Calculated properties

C10H6BrNO2 (P-1) by r2SCAN+rVV10 → elastic constant (C24) 6.2 GPa, elastic constant (C25) -3.9 GPa, elastic constant (C26) -6.4 GPa, elastic constant (C34) 3.3 GPa, elastic constant (C35) -4.3 GPa, elastic constant (C36) -4.0 GPa